First-principles data

Mg-Ag compound Mg$_5$Ag (P$\bar{6}$2m, No. 189), no spin
functional: DFT (r2SCAN)
mass density: 3.08 g/cm³
atomization energy per atom: 1.97 eV/atom
electronic DOS g(E$_F$): 0.26 per eV per atom

AlB2N2P (P3m1), -3% biaxial strain in the (0001) plane
functional: HSEsol
remark: doubtful: the gap is so narrow that the bands may be crossed or inverted
calculated direct band gap: 2.268 eV